Computed values

r2SCAN run on BaSrAg2O4 (I4/mmm, tetragonal) finished: electronic DOS at the Fermi energy = 0.15 per eV per atom
r2SCAN run on Ni5Zn2Sn (I4/mmm, tetragonal) finished: electronic DOS at the Fermi energy = 0.46 per eV per atom
r2SCAN run on Sr5PtAu (P21/m, monoclinic) finished: electronic DOS at the Fermi energy = 0.72 per eV per atom
r2SCAN run on Mo2Ni6Cu (P42/mnm, tetragonal) finished: electronic DOS at the Fermi energy = 0.50 per eV per atom
r2SCAN run on Ca3Mg2In3 (Immm) finished: electronic DOS at the Fermi energy = 0.35 per eV per atom
r2SCAN run on SrNiAu11 (C2/m, monoclinic) finished: electronic DOS at the Fermi energy = 0.32 per eV per atom
r2SCAN run on PdCu2Au2Zn2 (C2/m) finished: electronic DOS at the Fermi energy = 0.28 per eV per atom
r²SCAN+rVV10 run on CdZnAsBr (R3m, rhombohedral) finished: electronic DOS at the Fermi energy = 0.015 per eV per atom
r2SCAN run on AgSF (P-1) finished: electronic DOS at the Fermi energy = 0.14 per eV per atom
r²SCAN+U+rVV10 run on PuVCl6 (C2/m, monoclinic) finished: electronic DOS at the Fermi energy = 0.54 per eV per atom
r2SCAN run on Cu2AgAu9 (P4/mmm, tetragonal) finished: electronic DOS at the Fermi energy = 0.28 per eV per atom
r2SCAN run on Ni5GaS (P4/mmm) finished: electronic DOS at the Fermi energy = 0.55 per eV per atom